First-principles data

When RbAu4HgP2 in I4/mmm is calculated with DFT (r2SCAN), the cell volume is 500.8 Å³ and the number of formula units Z is 2.
We ran DFT (PBEsol) on PbSi4 in Imm2 and found that its cell volume is 463.6 Å³, its number of atoms in the cell is 20 and its volume per atom is 23.18 Å³.